| formula | space group | functional | result |
|---|---|---|---|
| GdAg2 | #139 | r2SCAN+D4 | cell volume (6 atoms) 128.8 Å³; volume per atom 21.47 Å³ |
| HoKSe2 | #166 | PET-OMat-S (machine-learned potential) | unit-cell volume (hexagonal axes, 12 atoms) 351.5 Å³ |
| Sr3InO | #221 | DFT (LDA) | unit cell volume 130.0 Å³; number of atoms in the cell 5; volume per atom 26.01 Å³ |
| Ca2AuBi | Fm-3m | DFT (r2SCAN) | unit cell volume 436.3 Å³; number of formula units Z 4; volume per atom 27.27 Å³ |
| Sr6MgFe2WO14 | #85 | r2SCAN+U | unit cell volume 618.7 Å³; number of atoms in the cell 48; volume per atom 12.89 Å³ |
| hcp yttrium | - | DFT (PBE) | conventional cell volume 65.78 Å³; number of atoms in the cell 2; volume per atom 32.89 Å³ |
| Lu3Mn3Ga2Si | #174 | PET-OMat-S (machine-learned potential) | cell volume (9 atoms) 164.7 Å³ |
| K3BP2 | #15 | r2SCAN+rVV10 | volume of the unit cell 679.9 Å³; number of atoms in the cell 24 |